Simulation summary

| Compound | Symmetry | Functional | Remark | Result |
|---|---|---|---|---|
| Eu₄O₄SeS | C2/m | r2SCAN meta-GGA | - | conventional cell volume (20 atoms) 362.3 Å³ |
| intermetallic Ag₂CuAl₂ | I4mm | vdW-DF3-opt1 | - | unit cell volume 152.7 Å³; number of atoms in the cell 10; volume per atom 15.27 Å³ |
| calcium magnesium sulfide (CaMgS₂) | Cmcm | r2SCAN meta-GGA | - | cell volume V 356.6 Å³; number of atoms in the cell 16 |
| barium lanthanum ruthenium oxide (Ba₂LaRuO₆) | R-3 | PBE0 | not the ground state | unit cell volume (hexagonal axes, 30 atoms) 465.7 Å³ |
| intermetallic Ag₄RhNi | I422 | DFT (PBEsol) | - | conventional cell volume (12 atoms) 191.2 Å³; volume per atom 15.94 Å³ |
| sodium gold hydride (Na₂AuH₅) | I4mm | PET-OMat-S (machine-learned potential) | - | volume of the unit cell 203.3 Å³; number of formula units Z 2 |
| Cu2Pb3GeAs6 | P1 | HSE06 hybrid DFT | - | cell volume V 311.9 Å³; number of atoms in the cell 12; volume per atom 26.00 Å³ |
| RbInP₂O₇ | P2₁/c | r2SCAN meta-GGA | - | unit-cell volume 651.2 Å³; number of atoms in the cell 44 |